Calculated properties

Within M06-SX, Fr2PtH4 (I4/mmm) is found to have a unit cell volume (14 atoms) of 357.6 Å³ and a volume per atom of 25.55 Å³.
Within DFT-r2SCAN, PdGeO₄ (P2₁/c) is found to have a unit cell volume (12 atoms) of 119.5 Å³.
Within r2SCAN+rVV10, Na4AlNH4 (P3m1) is found to have a unit cell volume of 125.3 Å³, a number of atoms in the cell of 10 and a volume per atom of 12.53 Å³.
Within DFT-r2SCAN, MnKF₂Cl₂ (P4/mmm) is found to have a unit cell volume (Z = 1) of 120.5 Å³.
Within DFT-PBEsol, ordered W₀.₂₅Mo₀.₇₅ (Immm) is found to have a unit cell volume of 123.3 Å³ and a number of atoms in the cell of 8.
BiKFr₂H₂F₄ (I4/mmm) was studied in r2SCANh, where its unit cell volume (20 atoms) equals 447.6 Å³.
La15Ni8O32 (Cm) was studied in DFT-r2SCAN, where its unit cell volume equals 1478 Å³ and its number of formula units Z equals 2.
Within vdW-DF2, AlLaCO (P6₃mc) is found to have a unit cell volume (Z = 2) of 130.9 Å³ and a volume per atom of 16.36 Å³.
Within r2SCAN+rVV10, Cs2Cu2PdBr6 (C2/m) is found to have a unit cell volume of 656.7 Å³ and a number of formula units Z of 2.
Within DFT-PBEsol, InGa4As2Sb3 (R3m) is found to have a unit cell volume (hexagonal axes, 30 atoms) of 818.3 Å³.
Within DFT-PBEsol, Os₂ThSi₂ (I4/mmm) is found to have a unit cell volume (10 atoms) of 170.8 Å³.
Within HSE12s, HfTi₄SiN₂ (P-6m2) is found to have a unit cell volume (Z = 1) of 106.5 Å³.